DFT (PBEsol) gives TiSi2C3 [P3m1, trigonal] (remark: doubtful) a mean electron effective mass of 0.83 m_e. PET-OMat-S (machine-learned potential) predicts that MoNbZrC2 [R3m, rhombohedral] has a lowest optical phonon at the zone centre (negative if imaginary) of 118.1 cm⁻¹. r2SCAN+rVV10 predicts that KFe2P2 [I4/mmm] has a net magnetic moment of 0.0 μB/atom. r2SCAN+U predicts that MnF4 [I41/a, tetragonal] (remark: the magnetic order is undecided) has a net magnetic moment of 0.0 μB/atom.